First-principles data

Within r²SCAN+rVV10, Cs2Cd2Te2S (C2/m) is found to have a CBM effective mass of 0.41 m_0.

Within r²SCAN, Ca3CrN4 (Pbca) is found to have a CBM effective mass of 1.90 m_0.

LiTaRuPb (F-43m) was studied in PBEsol, where its CBM effective mass equals 0.49 m_0.

TlHg3F7 (C2/m) was studied in r²SCAN, where its CBM effective mass equals 2.00 m_0.

Ba4As2S (Fd-3m) was studied in r²SCAN, where its CBM effective mass equals 0.42 m_0.

CaPb2Br6 (R-3m) was studied in r²SCAN+rVV10, where its CBM effective mass equals 0.49 m_0.

Within r²SCAN, Sn2OF2 (P42/nmc) is found to have a CBM effective mass of 0.62 m_0.

AgHg2ScSe2S2 (P1) was studied in r²SCAN, where its CBM effective mass equals 0.27 m_0.

Within r²SCAN+U, Ba2NbMoO6 (Fm-3m) is found to have a CBM effective mass of 0.69 m_0.

TlInSnBr6 (P312) was studied in r²SCAN+rVV10, where its CBM effective mass equals 0.78 m_0.

Cs2TlAsBr6 (Fm-3m) was studied in r²SCAN+rVV10, where its CBM effective mass equals 0.28 m_0.

Within r²SCAN, Sr2SnO4 (P42/ncm) (+3.6% biaxial strain in the (001) plane) is found to have a CBM effective mass of 0.41 m_0.

La2CF2 (P-3m1) was studied in r²SCAN, where its CBM effective mass equals 0.71 m_0.

K3VCl6 (P21/c) was studied in r²SCAN+U+rVV10, where its CBM effective mass equals 33.00 m_0.

3C-aluminum nitride (sheared by +1.5% between the [110] and [001] axes) was studied in r²SCAN (remark: doubtful), where its CBM effective mass equals 0.37 m_0.

Within PBEsol, Hg2AlGa3Se4 (Cm) (remark: doubtful) is found to have a CBM effective mass of 0.32 m_0.

Within r²SCAN+rVV10+SOC, Sn4H8N2S2 (C2/c) is found to have a CBM effective mass of 0.67 m_0.

HgSbI (C2/m) was studied in r²SCAN+rVV10, where its CBM effective mass equals 0.40 m_0.

Rb2Na2SeTe (P4mm) was studied in MS-PBEl, where its CBM effective mass equals 0.27 m_0.

Within r²SCAN, LiRhZrO4 (Imma) is found to have a CBM effective mass of 0.89 m_0.

Within r²SCAN, clinopyroxene NaScGe2O6 is found to have a CBM effective mass of 0.50 m_0.

BaAsSe3 (P21/c) was studied in r²SCAN+rVV10, where its CBM effective mass equals 2.50 m_0.

Within r²SCAN, Ca(AsF6)F (P-1) is found to have a CBM effective mass of 1.10 m_0.

Y3SbO7 (Cmcm) was studied in r²SCAN, where its CBM effective mass equals 0.60 m_0.

Within r²SCAN+rVV10, CsSnSeS2 (P-1) is found to have a CBM effective mass of 0.73 m_0.

MgTl2Cl4 (C2/m) was studied in r²SCAN+SOC, where its CBM effective mass equals 0.83 m_0.

Ba9La2S12 (C2/m) was studied in r²SCAN+rVV10, where its CBM effective mass equals 0.55 m_0.

Au2Cl3 (Fdd2) was studied in r²SCAN+rVV10, where its CBM effective mass equals 5.80 m_0.

TlNpNbO6 (P-31c) was studied in r²SCAN, where its CBM effective mass equals 8.10 m_0.

Within mBJ, LaSb2O4Cl (P4/mmm) is found to have a CBM effective mass of 0.36 m_0.

cubic antiperovskite Ca3PN was studied in r²SCAN, where its CBM effective mass equals 0.40 m_0.

Ba3Ga2WO9 (P-3m1) was studied in r²SCAN+D3(BJ) (remark: doubtful), where its CBM effective mass equals 1.59 m_0.